{"formula": "Cu₂Rb₂S₄Zr", "sg": "C2/m, No. 12", "xc": "r²SCAN+rVV10", "density [g cm⁻³]": 4.44, "E_hull (compound itself excluded from the hull) [meV per atom]": -7, "atomisation energy per atom [eV/atom]": 4.43}